Simulation summary

Within r2SCAN meta-GGA, BiScGeO5 in C2/c is found to have a ρ_calc of 6.36 g/cm³.
Sr₂OsMoO₆ in P2₁/c was studied in r²SCAN+U, where its ρ_calc equals 7.29 g/cm³ and its energy relative to competing phases equals 64 meV atom⁻¹.